First-principles data

## Ru-Ir compound Ru2Ir (space group No. 62)
r2SCAN results
unit-cell volume: 164.6 Å³
number of formula units Z: 4

## mercury zinc oxide (HgZnO2) (space group No. 156)
SevenNet-0 (machine-learned potential) results
unit-cell volume: 60.46 Å³
number of atoms in the cell: 4

## sodium ditungstate (space group No. 8)
r2SCAN+U results
unit-cell volume: 299.9 Å³
number of formula units Z: 2

## titanium nickel silicide (TiNiSi4) (space group No. 123)
MACE-MPA-0 (machine-learned potential) results
unit-cell volume: 89.24 Å³
number of atoms in the cell: 6

## neodymium samarium tantalum oxide (NdSm2Ta3O12) (space group No. 14)
r2SCAN results
unit-cell volume (Z = 4): 938.9 Å³
volume per atom: 13.04 Å³

## PbZn4S3Se2 (space group Imm2)
PBEsol results
unit-cell volume (20 atoms): 458.1 Å³
volume per atom: 22.91 Å³

## Ca-Zn-Ag compound Ca8ZnAg3 (space group No. 89)
PET-OMat-S (machine-learned potential) results
unit-cell volume (Z = 1): 376.4 Å³

## Al2In4N3P3 (space group No. 8)
PBE results
unit-cell volume (Z = 2): 451.8 Å³

## tungsten molybdenum telluride (WMo2Te6) (space group No. 12)
rVV10 results
unit-cell volume: 480.3 Å³
number of atoms in the cell: 18
volume per atom: 26.68 Å³

## TiTe2S (space group No. 11)
LDA results
unit-cell volume: 179.2 Å³
number of formula units Z: 2

## cadmium zinc selenide (CdZnSe2) (space group No. 115)
r2SCAN+rVV10 results
unit-cell volume: 101.0 Å³
number of formula units Z: 1

## copper chromium sulfide (Cu2CrS4) (space group No. 111)
r2SCAN+rVV10 results
unit-cell volume: 138.9 Å³
number of atoms in the cell: 7

## DyAu2In (space group Fm-3m)
PBEsol results
unit-cell volume: 328.1 Å³
number of formula units Z: 4

## L12 YPt3 (space group Pm-3m)
vdW-DF3-opt2 results
unit-cell volume (4 atoms): 68.60 Å³

## tantalum diphosphide (space group No. 191)
HSEsol results
unit-cell volume (3 atoms): 42.31 Å³

## Ag-Au-Ga compound Ag4AuGa3 (space group No. 139)
r2SCAN results
unit-cell volume: 271.4 Å³
number of atoms in the cell: 16

## Ca-Hg-Zn compound Ca2HgZn2 (space group No. 139)
r2SCAN results
unit-cell volume: 249.7 Å³
number of formula units Z: 2

## Ga2In4P5As (space group No. 156)
r2SCAN results
unit-cell volume (Z = 1): 291.8 Å³

## AgCu15Si8Se16S8 (space group No. 1)
r2SCANh results
unit-cell volume: 947.0 Å³
number of formula units Z: 1

## Co-Pt compound Co4Pt5 (space group No. 139)
PBEsol results
unit-cell volume (18 atoms): 237.4 Å³

## lead tin sulfide (PbSnS2) (space group No. 166)
PBEsol results
unit-cell volume (hexagonal axes, Z = 3): 296.0 Å³

## Sr4PNI2 (space group No. 10)
r2SCAN+rVV10 results
unit-cell volume (Z = 1): 243.1 Å³

## MgCu2-type SrAl2
PBEsol results
unit-cell volume (24 atoms): 551.9 Å³
volume per atom: 23.00 Å³

## Ba2HgCdO4 (space group P4/mmm)
r2SCAN results
unit-cell volume: 165.7 Å³
number of formula units Z: 1

## In2SnTe (space group I-42d)
r2SCAN+rVV10 results
unit-cell volume (16 atoms): 574.1 Å³

## C11b tungsten disilicide
PBEsol results
unit-cell volume (6 atoms): 80.47 Å³

## RbAg2AsS4 (space group No. 23)
r2SCANh results
unit-cell volume: 403.4 Å³
number of formula units Z: 2
volume per atom: 25.21 Å³

## HZO (space group No. 115)
PET-MAD-S 1.6 (machine-learned potential) results
unit-cell volume: 67.22 Å³
number of atoms in the cell: 6

## lithium magnesium platinum antimonide (LiMgPtSb) (space group No. 216)
r2SCAN+rVV10 results
unit-cell volume (16 atoms): 269.3 Å³
volume per atom: 16.83 Å³

## Sc2CuAg (space group P4/mmm)
PBEsol results
unit-cell volume (Z = 1): 71.68 Å³

## molybdenum boride (Mo2B3) (space group No. 63)
r2SCAN results
unit-cell volume (Z = 4): 187.0 Å³
volume per atom: 9.350 Å³

## Sr-Au compound SrAu3 (space group No. 166)
PBEsol results
unit-cell volume (hexagonal axes): 281.3 Å³
number of formula units Z: 3